DFT results

compound; space group; system; functional; remark; result
BaTmFe4O7; P21; -; HSE06; 4f moments left out; "largest magnitude of the magnetisation integrated over one Fe-centred atomic sphere 3.75 Bohr magnetons; largest magnitude of the magnetisation integrated over one O-centred atomic sphere 0.20 Bohr magnetons"
molybdenite (moly disulfide); #194; substitutional platinum impurity at the molybdenum site (Pt(Mo)), 1 in 8; PET-OMat-S (machine-learned potential); doubtful: it includes the strain energy of another functional's geometry; ΔE_sub 4.11 eV
tetragonal NbTe4 (110) grown on tetragonal CsAgO (110); -; -; r2SCAN+rVV10; this method failed a lab check: work of separation; work of separation 0.17 J/m2
spinel cobalt rhodium oxide; -; -; r2SCAN+U and HSE06; -; highest polar LO phonon frequency 646 cm⁻¹
orthorhombic ordered Ge1.5Si1.5C; #25; at 3 GPa; r2SCAN; doubtful: the gap is so narrow that the bands may be crossed or inverted; calculated band gap 0.02 eV
epsilon-bismuth sesquioxide; -; (100) surface plane, Bi termination above O, from the bulk band edges; HSE06; -; conduction band minimum below the vacuum level 2.23 eV
monoclinic Pt3Sn2Ge2; #12; -; HSE06; -; calculated band gap 0.00 eV
Sr3PoSe2; P-3m1; -; r2SCAN+rVV10; -; "electron DOS mass mde 0.97 m_0; effective density of states at the conduction band edge at 300 K 2.4e+19 cm^-3; energy separation between the two lowest conduction bands 1.41 eV; hole effective mass 0.89 m_0; hole DOS effective mass 1.5 m_0; hole effective density of states (Nv) at 300 K 4.6e+19 cm^-3"